Computed values

ScAl2B6 (P6/mmm) was studied in DFT (r2SCAN), where its smallest boron–boron separation d_min equals 1.73 angstrom, its nearest-neighbour Al–B distance equals 2.42 angstrom and its nearest-neighbour Sc–B distance equals 2.44 angstrom.

Within DFT (r2SCAN), Mo6VTi2 (C2/m, No. 12) is found to have a smallest molybdenum–molybdenum separation d_min of 2.65 angstrom, a nearest-neighbour V–Mo distance of 2.68 angstrom and a nearest-neighbour Ti–Mo distance of 2.70 angstrom.

Within DFT (r2SCAN), NbSbO4 (Pnna, No. 52) is found to have a nearest-neighbour Nb–O distance of 1.85 angstrom and a nearest-neighbour Sb–O distance of 2.02 angstrom.

Within r²SCAN+U, Mo10MgAg6O33 (P1, No. 1) is found to have a nearest-neighbour Mo–O distance of 1.69 angstrom, a nearest-neighbour Mg–O distance of 1.98 angstrom and a nearest-neighbour Ag–O distance of 2.17 angstrom.